Simulation summary

r2SCAN predicts that tetragonal EuCu2Ge2 in I4/mmm has a volume of the conventional unit cell of 176.6 Å³ and a number of formula units Z of 2.